DFT results

Formula	Symmetry	Method	Remark	Result
LaYBi	I4/mmm	PBEsol	-	unit cell volume 356.1 Å³; number of atoms in the cell 12
intermetallic NbPd<sub>4</sub>	I4/m, no. 87	r²SCAN	-	unit-cell volume 152.5 Å³; number of formula units Z 2
intermetallic RbAuZn<sub>2</sub>	R-3m, no. 166	r²SCAN	-	unit cell volume (hexagonal axes, Z = 3) 326.8 Å³
chromium titanium nitride CrTiN<sub>2</sub>	R-3m, no. 166	r²SCAN+rVV10	-	unit cell volume (hexagonal axes, 12 atoms) 109.4 Å³
Ag<sub>2</sub>HgSiSe<sub>3</sub>Te	Cm, no. 8	PET-OMat-S (machine-learned potential)	-	unit-cell volume 449.2 Å³; number of formula units Z 2
tantalum osmium carbide Ta<sub>12</sub>Os<sub>8</sub>C<sub>11</sub>	P-3, no. 147	r²SCAN	-	volume of the conventional unit cell (93 atoms) 1130 Å³
MgV6O5F19	P1	r²SCAN+U+rVV10	-	unit cell volume 372.0 Å³; number of atoms in the cell 31
Ca3LaGdTh3Br24	Pm	r²SCAN+rVV10	-	unit cell volume (32 atoms) 943.0 Å³
francisite (BiCu<sub>3</sub>O<sub>2</sub>(SeO<sub>3</sub>)<sub>2</sub>Cl)	-	BLYP	-	unit cell volume 488.7 Å³; number of atoms in the cell 30
intermetallic WTaAl<sub>10</sub>	P312, no. 149	r²SCAN+rVV10	-	unit cell volume (12 atoms) 184.7 Å³
Sr<sub>3</sub>AgPd<sub>2</sub>Zn<sub>3</sub>Ga<sub>3</sub>	Cm, no. 8	PBEsol	doubtful: it relaxed to a cell whose proportions differ from the given one's by over 8%	volume of the unit cell 541.3 Å³; number of atoms in the cell 24
intermetallic Li<sub>2</sub>Al	Cmcm, no. 63	r²SCAN	-	volume of the unit cell 198.6 Å³; number of formula units Z 4
Hg2SSe	I-42d	MACE-MPA-0 (machine-learned potential)	-	volume of the conventional unit cell 464.4 Å³; number of atoms in the cell 16
dysprosium nickel antimonide DyNiSb	P4<sub>2</sub>/mmc, no. 131	PBEsol	-	unit-cell volume (Z = 2) 129.9 Å³; volume per atom 21.65 Å³
PbPo	Fm-3m	r²SCAN	-	unit cell volume 296.1 Å³; number of formula units Z 4
NbAs2	C2/m	r²SCAN	-	unit cell volume (Z = 4) 218.3 Å³
intermetallic AuCu<sub>4</sub>NiSn<sub>2</sub>	Amm2, no. 38	PBEsol	-	cell volume (16 atoms) 231.4 Å³
Li3Cl2Br	Immm	PET-MAD-S 1.6 (machine-learned potential)	-	conventional cell volume (12 atoms) 216.1 Å³
GeScSb3S7	P3m1	rVV10	-	unit cell volume (Z = 1) 284.9 Å³
calcite LuBO<sub>3</sub>	R-3c, no. 167	MS2	-	volume of the unit cell (hexagonal axes) 336.8 Å³; number of atoms in the cell 30
RuSe2	P-3m1	r²SCAN+rVV10	-	volume of the unit cell 58.26 Å³; number of formula units Z 1
sodium silver chloride NaAg<sub>4</sub>Cl<sub>5</sub>	I4/mmm, no. 139	r²SCAN	-	volume of the unit cell (Z = 2) 427.0 Å³
HfGe<sub>3</sub>S<sub>2</sub>Se<sub>6</sub>	Pm, no. 6	BEEF-vdW	-	unit cell volume (12 atoms) 312.0 Å³
magnesium tungsten nitride Mg<sub>2</sub>WN<sub>3</sub>	C2/c, no. 15	r²SCAN	-	cell volume V 283.0 Å³; number of atoms in the cell 24